DFT results

monoclinic Ta17CrN9 (space group Cm) was studied in r2SCAN meta-GGA, where its shear modulus of elasticity equals 145 GPa and its tensile modulus equals 372 GPa.
orthorhombic Zn5FeSc6 (space group Immm) was studied in r2SCAN meta-GGA, where its shear modulus of elasticity equals 47.6 GPa, its tensile modulus equals 119 GPa, its ν equals 0.25, its mass density equals 5.00 g/cc, its hydrostatic bulk modulus equals 79.7 GPa and its universal anisotropy index A^U equals 0.96.
Within r2SCAN meta-GGA, cubic PbAuHo (space group F-43m) is found to have a shear modulus of elasticity of 40.2 GPa, a tensile modulus of 104 GPa, a ν of 0.29, a mass density of 12.3 g/cc, a hydrostatic bulk modulus of 83.1 GPa and a universal anisotropy index A^U of 0.12.
rhombohedral CuSb3P6O24 (space group R3) was studied in r2SCAN meta-GGA, where its shear modulus of elasticity equals 50.4 GPa, its tensile modulus equals 123 GPa, its ν equals 0.22, its mass density equals 3.80 g/cc, its hydrostatic bulk modulus equals 73.5 GPa and its universal anisotropy index A^U equals 0.41.
Within r2SCAN meta-GGA, cubic AlCoMnNb (space group F-43m) is found to have a shear modulus of elasticity of 132 GPa, a tensile modulus of 329 GPa, a ν of 0.25, a mass density of 7.53 g/cc, a hydrostatic bulk modulus of 217 GPa and a universal anisotropy index A^U of 0.00.
triclinic Al11Mn4 (space group P-1) (no spin) was studied in r2SCAN meta-GGA, where its shear modulus of elasticity equals 95.4 GPa and its tensile modulus equals 234 GPa.
Within r2SCAN meta-GGA, Pt2ZnGa2 (space group P-3m1) is found to have a shear modulus of elasticity of 47.7 GPa, a tensile modulus of 130 GPa, a ν of 0.36, a mass density of 12.2 g/cc, a hydrostatic bulk modulus of 155 GPa and a universal anisotropy index A^U of 0.33.
Within r2SCAN meta-GGA, tetragonal AgPdTa3 (space group I4mm) is found to have a shear modulus of elasticity of 73.6 GPa, a tensile modulus of 196 GPa, a ν of 0.33, a mass density of 14.7 g/cc, a hydrostatic bulk modulus of 191 GPa and a universal anisotropy index A^U of 0.73.